Crystal & Space group & System & expt. & Functional & Binding energy of the first direct exciton [eV] & Index of refraction at 589 nm (excitons included) \\
\hline
SiO$_{2}$ (silicon(IV) oxide) & P6$_{3}$22 & -2.4% uniaxial strain along [0001], other dimensions held & unstrained SiO2 (amorphous): refractive index 1.45 (infrared); unstrained SiO2 (α-quartz, P3121): exciton binding energy 0.6 eV (single crystal, approximate, absorption edge minus first exciton peak) & HSE06+BSE & 1.301 & 1.507 \\
ZnN$_{6}$ & C2 & -3% biaxial strain in the (001) plane & - & HSE06+BSE & 2.338 & 1.837 \\